Calculated properties

Compound & Symmetry & Functional & Result \\
\hline
BiGeC2NH8S4 & P21 & HSE & computed min. direct gap 3.01 eV; computed fundamental gap including spin–orbit effects 2.40 eV \\
BaIr2O5 & P-1 & r²SCANh & computed min. direct gap 1.17 eV; density ρ 8.24 g/cm^3 \\